compound & symmetry & functional & remark & result \\
\hline
orthorhombic KCa$_2$BiO$_5$ & #71 & MACE-MPA-0 (machine-learned potential) & - & unit-cell volume 291.7 Å³; number of atoms in the cell 18 \\
monoclinic C$_8$H$_{16}$HgN$_6$S$_2$ & #15 & r2SCAN+rVV10 & - & unit-cell volume 1453 Å³; number of formula units Z 4 \\
GaIn2N3 & P3m1 & r2SCAN & - & unit-cell volume 170.1 Å³; number of atoms in the cell 12; volume per atom 14.17 Å³ \\
orthorhombic Mg$_2$HgSe$_3$ & #36 & r2SCAN & - & unit-cell volume (24 atoms) 655.4 Å³ \\
tetragonal KCsAl$_2$Si$_2$ & #99 & r2SCAN & - & unit-cell volume 170.0 Å³; number of formula units Z 1; volume per atom 28.34 Å³ \\
triclinic CoSb$_2$O$_3$Br$_2$ & #2 & r2SCAN+rVV10 & not the ground state & unit-cell volume (Z = 2) 322.9 Å³ \\
MgLi2SiS2Se2 & P1 & PBEsol & - & unit-cell volume (8 atoms) 172.1 Å³ \\
orthorhombic Tb$_4$GaSbS$_9$ & #41 & r2SCAN0 & - & unit-cell volume (Z = 8) 2644 Å³; volume per atom 22.03 Å³ \\
CuTlSe2 & I-42d & PBEsol & - & unit-cell volume 402.0 Å³; number of atoms in the cell 16; volume per atom 25.13 Å³ \\
monoclinic Bi$_4$Sb$_2$Se$_9$ & #8 & r2SCAN+D3(BJ) & - & unit-cell volume (30 atoms) 851.3 Å³ \\
monoclinic KGaTe$_2$ & #9 & r2SCAN+rVV10 & - & unit-cell volume (Z = 16) 2235 Å³ \\
orthorhombic InAlPAs & #25 & PET-MAD-S 1.6 (machine-learned potential) & - & unit-cell volume 96.87 Å³; number of formula units Z 1 \\
tetragonal Ca$_2$BiTaO$_6$ & #123 & r2SCAN & - & unit-cell volume (10 atoms) 149.2 Å³ \\
trigonal GaBP$_2$ & #156 & vdW-DF-C09 & - & unit-cell volume 64.02 Å³; number of formula units Z 1; volume per atom 16.01 Å³ \\
triclinic C$_{14}$H$_{12}$O$_5$ & #2 & r2SCAN+rVV10 & - & unit-cell volume (62 atoms) 561.7 Å³ \\
trigonal TiW$_5$ & #164 & SG4 & - & unit-cell volume (Z = 1) 93.64 Å³ \\
rhombohedral La$_3$InS$_6$ & #146 & SCAN+rVV10 & - & unit-cell volume (hexagonal axes, Z = 3) 816.7 Å³ \\
NiGa2Se4 & I-42m & PBE & - & unit-cell volume 340.1 Å³; number of atoms in the cell 14 \\
rhombohedral Rb$_3$SbF$_6$ & #146 & PBEsol & - & unit-cell volume (hexagonal axes, 30 atoms) 620.3 Å³; volume per atom 20.68 Å³ \\
Ta4WN5 & P-6m2 & rSCAN & - & unit-cell volume (10 atoms) 106.5 Å³ \\
LaCuOSe & P4/nmm & HSE06 & - & unit-cell volume 146.0 Å³; number of atoms in the cell 8 \\
monoclinic NiAu$_2$Sn$_4$ & #12 & MACE-MPA-0 (machine-learned potential) & - & unit-cell volume 316.6 Å³; number of formula units Z 2; volume per atom 22.61 Å³ \\
delafossite copper indium oxide & #166 & r2SCAN & - & unit-cell volume (hexagonal axes) 164.0 Å³; number of atoms in the cell 12 \\
AlGaB4 & Immm & r2SCAN & - & unit-cell volume 107.1 Å³; number of atoms in the cell 12; volume per atom 8.922 Å³ \\
V3Mo5 & Im-3m & r2SCAN+rVV10 & - & unit-cell volume (16 atoms) 233.8 Å³; volume per atom 14.62 Å³ \\
ErVO4 & I41/a & r2SCAN & - & unit-cell volume (24 atoms) 275.5 Å³ \\
rhombohedral Sn$_5$S$_2$Se$_3$ & #166 & PBE & - & unit-cell volume (hexagonal axes) 799.1 Å³; number of formula units Z 3; volume per atom 26.64 Å³ \\
cubic perovskite BaMoO$_3$ & - & TPSS & - & unit-cell volume (Z = 1) 66.46 Å³ \\
orthorhombic magnesium carbonate & #62 & PBE & - & unit-cell volume (20 atoms) 199.4 Å³ \\
trigonal BeGa$_2$ThN$_4$ & #152 & r2SCAN & - & unit-cell volume (24 atoms) 282.5 Å³ \\
rhombohedral TiCr$_2$ & #166 & r2SCAN & - & unit-cell volume (hexagonal axes, 54 atoms) 715.0 Å³ \\
tetragonal La$_2$Y$_4$SnSiC$_2$ & #139 & HSE06 & - & unit-cell volume 488.5 Å³; number of atoms in the cell 20; volume per atom 24.42 Å³ \\